Computed values

Compound  Symmetry  Functional  Result
RbU3O9  Cmmm  r²SCAN+U  electron effective mass m_e* along the a direction 16 m_e; electron effective mass along c 24 m_e
C11H13N3O3  P2_1  r²SCAN+rVV10  electron effective mass m_e* along the a direction 5.2 m_e; electron mass parallel to the b-axis 26 m_e
K2TlRh3F12  R-3m  r²SCAN  electron eff. mass (ab plane) 4.1 m_e
Ac2PH2I  P-3m1  r²SCAN  electron eff. mass (ab plane) 0.63 m_e; electron effective mass along c 0.31 m_e
BaPa(PO4)2  C2/c  r²SCAN  electron mass parallel to the b-axis 49 m_e
orthorhombic VO(SO4)·5H2O  -  r²SCAN+U+rVV10  electron effective mass along c 34 m_e; electron effective mass m_e* along the a direction 36 m_e
C12H13Br2OP  Cc  r²SCAN+rVV10  electron effective mass at 8° from c* 4.7 m_e; electron effective mass in a direction tilted 8 degrees from the a axis 7.0 m_e; electron mass parallel to the b-axis 10 m_e
Li2AlCrO4  P2/m  r²SCAN+U  electron mass parallel to the b-axis 1.8 m_e; electron effective mass in a direction tilted 4 degrees from the a axis 4.4 m_e
ZnNiPt2O6  Cmmm  r²SCAN+U  electron effective mass along c 2.1 m_e; electron mass parallel to the b-axis 2.1 m_e; electron effective mass m_e* along the a direction 7.0 m_e
rubidium tetrafluoromanganate(II) (Rb2MnF4)  I4/mmm  r²SCAN+U  electron eff. mass (ab plane) 0.49 m_e; electron effective mass along c 0.52 m_e
LiVF6  C2/m  r²SCAN  electron mass parallel to the b-axis 11 m_e; electron effective mass at 19° from the c axis 11 m_e; electron effective mass at 19° from the normal to the bc plane 15 m_e
BiScIn2O6  R3  r²SCAN  electron eff. mass (ab plane) 1.5 m_e; electron effective mass along c 1.7 m_e